Simulation summary

Compound	Space group	System	Theory	Second-best-axis μn at 300 K computed with AMSET [cm2/V·s]	Polar optical phonon (POP) fraction of intrinsic electron scattering at 300 K [%]	Inverse electron lifetime due to polar phonons in the impurity-free crystal at 300 K [per ps]	μn from AMSET at 300 K and 10¹⁹ electrons/cm³ [cm2/V·s]	AMSET n-type conductivity at 300 K for n = 10¹⁹ cm⁻³ [S/cm]	Peak n-type thermoelectric power factor S²σ at 300 K along the most favorable axis, from AMSET [μW/(cm K²)]
Sr5Au2O8	I4/mmm, #139	temperature: 300, carriers: electrons, doping: 19	r²SCAN	28	99	139.7	31	50	6.9